{"compound": "amorphous Ge22Sb12Se66", "method": "r²SCAN with HSE06's shift", "remark": "a learned potential made the glass", "index of refraction at 1550 nm": 2.620}
{"compound": "amorphous As40Ge29Te31", "method": "r²SCAN with HSE06's shift", "remark": "a learned potential made the glass", "index of refraction at 1550 nm": 4.507}